| crystal | space group | functional | per-atom electron population of the occupied Sn(5p) states | E_F-referenced center of mass of the occupied Sn 5p partial DOS [eV] |
|---|---|---|---|---|
| VFe6Sn | P4/mmm | r2SCAN | 3.4 | -4.36 |